Computed values

When Cu$_2$SiSeS$_2$ (space group Imm2) (at 600 kelvin) is calculated with r2SCAN meta-GGA, the κ$_{ph}$ is 2.2 W m⁻¹ K⁻¹, the lattice contribution to thermal conductivity in the isotopically pure limit is 2.2 W m⁻¹ K⁻¹, the lattice thermal conductivity at a crystallite size of 100 nm is 1.4 W m⁻¹ K⁻¹, the lattice thermal diffusivity (D$_{lat}$) is 1.0 mm²/s, the heat capacity at constant volume (C$_v$) is 2.17 MJ/(m³ K) and the mode-heat-capacity-weighted average anharmonic linewidth as a percentage of frequency is 7.4.
When GdSi (space group Pnma) is calculated with r2SCAN meta-GGA, the spectral position of the reflectivity minimum is 570 nm and the reflectance at the dip minimum is 42 %.
We ran HSE06 hybrid DFT on Rb$_2$LiLaH$_6$ (space group Fm$\bar{3}$m) and found that its net magnetization is 0.00 μB/atom.
When Zr$_3$Nb$_2$ (space group R$\bar{3}$m) is calculated with r2SCAN meta-GGA, the second-highest principal plasma energy divided by the highest is 1, the solar absorptance of a flat surface is 34 %, the light transmittance τ$_v$ of a layer of thickness 10 nm under daylight illumination is 27 %, the localised surface plasmon Q factor (−ε$_1$/ε$_2$) for 633 nm light is 0.35, the reflectance at 633 nm is 55 % and the reflectance difference between polarizations at 633 nm is 5 points.
When CaMnO$_2$ (space group Pmmn) is calculated with r2SCAN+U, the vibrational Helmholtz free energy at 50 K is 52 meV atom⁻¹, the vibrational Helmholtz free energy at 100 K is 51 meV atom⁻¹, the vibrational Helmholtz free energy at 200 K is 41 meV atom⁻¹, the vibrational Helmholtz free energy at 298 K is 23 meV atom⁻¹, the vibrational Helmholtz free energy at 600 K is -73 meV atom⁻¹ and the vibrational Helmholtz free energy at 1000 K is -258 meV atom⁻¹.
We ran HSE06 hybrid DFT on HgAlF$_5$ (space group Immm) and found that its calculated energy gap is 4.91 eV.
When Zn$_2$InSn$_2$ (space group P4/mbm) is calculated with r2SCAN meta-GGA, the unsigned quadrupole coupling constant (QCC) of In is 125 MHz, the highest nuclear quadrupole resonance frequency of indium is 20.9 MHz, the principal EFG component V$_{zz}$ at the Sn site is 7.64 ×10²¹ V/m² and the asymmetry parameter of the electric field gradient at Sn is 0.26.
We ran r2SCAN meta-GGA on Na2PbMgO4 (space group P2/m) and found that its effective mass of electrons at an angle of 3° to the crystallographic a axis is 0.29 m0, its electron effective mass m$_e$* along the b direction is 0.34 m0 and its electron effective mass m$_e$* at 3° from the (001) normal is 0.45 m0.
When LuNi4Au (space group F-43m) is calculated with r2SCAN + spin-orbit coupling, the local orbital moment on Lu for spin quantisation along the a axis is -0.003 μB and the local orbital moment on Ni for spin quantisation along the a axis is 0.031 μB.
When Ni3Zn2B (space group C2/m) is calculated with r2SCAN meta-GGA, the average Bader volume of Ni is 10.8 Å3, the average Bader volume of Zn is 11.4 Å3 and the average Bader volume of B is 7.0 Å3.
When a nanosheet of GeSeTe (space group Pmm2) (1 monolayer) is calculated with r2SCAN+D3(BJ), the cleavage energy E$_{cl}$ is 0.35 J m⁻².
When TaRh$_2$Pt (space group P4/mmm) is calculated with r2SCAN meta-GGA, the spectral position of the reflectivity minimum is 740 nm and the reflectance at the dip minimum is 51 %.
We ran r2SCAN meta-GGA on Ca$_2$Pb$_3$O$_8$ (space group C2/m) and found that its mass density is 6.95 g/cm3, its energy above the convex hull of competing phases is 19 meV atom⁻¹ and its cohesive energy per atom is 4.43 eV atom⁻¹.
We ran r2SCAN+rVV10 with HSE06 band edges on F-43m CdTe(100) on Aea2 Si2CN4(100) and found that its E$_v$(CdTe) - E$_v$(Si$_2$CN$_4$) is 1.39 eV and its E$_c$(CdTe) - E$_c$(Si$_2$CN$_4$) is -3.09 eV.
When SmPdAl (space group Pnma) is calculated with r2SCAN meta-GGA, the reflectance at 450 nm is 50 %, the reflectance at 550 nm is 55 %, the reflectance at 633 nm is 58 % and the reflectance at 650 nm is 59 %.
We ran r2SCAN meta-GGA on neutral v$_\text{S}$ in Cu$_5$Si$_2$S$_7$ (space group Cc) (Wyckoff position 4a at (0.04, 0.33, 0.8), S-rich limit) and found that its formation energy before geometry optimization is 3.47 eV and its net magnetic moment change Δμ is 0.0 μB.
When SrGeOS2 (space group P212121) is calculated with r2SCAN meta-GGA, the rms displacement of Sr along the a axis at 298 K is 0.121 Å, the b-axis RMS displacement of Sr at 298 K is 0.112 Å, the rms displacement of Sr along c at 298 K is 0.135 Å, the rms displacement of Ge along the a axis at 298 K is 0.095 Å, the b-axis RMS displacement of Ge at 298 K is 0.095 Å and the rms displacement of Ge along c at 298 K is 0.099 Å.
We ran r2SCAN meta-GGA on Sc$_4$Mg$_3$Cu (space group P4/mmm) and found that its bulk elastic modulus is 56 GPa.
When Rb$_4$NaNp$_3$S$_8$ (space group R$\bar{3}$m) is calculated with r2SCAN+rVV10, the Np 6d projected DOS at the Fermi level (states/eV per Np atom) is 0.051, the Np 5f projected DOS at the Fermi level (states/eV per Np atom) is 1.15 and the S 3p projected DOS at the Fermi level (states/eV per S atom) is 0.045.
We ran r2SCAN meta-GGA on Y$_{11}$Co$_4$In$_9$ (space group Cmmm) and found that its Y 4d projected DOS at the Fermi level (states/eV per Y atom) is 0.61, its Co 3d projected DOS at the Fermi level (states/eV per Co atom) is 0.33, its In 5s projected DOS at the Fermi level (states/eV per In atom) is 0.032 and its In 5p projected DOS at the Fermi level (states/eV per In atom) is 0.28.
When Ir3Zn5 (space group Cmmm) is calculated with r2SCAN meta-GGA, the real part ε$_1$ of the complex permittivity for 633 nm light is -0.68 and the Im(ε) at 633 nm is 20.
We ran r2SCAN meta-GGA on Sc$_3$Pd$_2$Al$_3$Si (space group P$\bar{6}$2m) and found that its principal EFG component V$_{zz}$ at the Sc site is 2.13 ×10²¹ V/m², its asymmetry parameter of the electric field gradient at Sc is 0.64, its unsigned quadrupole coupling constant (QCC) of Sc is 11.3 MHz, its highest nuclear quadrupole resonance frequency of scandium is 2.32 MHz, its principal EFG component V$_{zz}$ at the Pd site is 9.82 ×10²¹ V/m² and its asymmetry parameter of the electric field gradient at Pd is 0.00.
When Sc$_3$Hf$_2$TaRu$_6$ (space group Cmmm) is calculated with r2SCAN+rVV10, the volume per atom is 16.2 Å³/atom.
We ran r2SCAN+U on the MnSb$_2$O$_6$ (0001) surface (space group P321) (remark: may be polar) and found that its surface energy γ is 1.25 J m⁻².